Simulation summary

Q: What does DFT-LDA give for AlAsGa4P4 (Cm, no. 8)?
A: The conventional cell volume is 404.8 Å³, the number of formula units Z is 2 and the volume per atom is 20.24 Å³.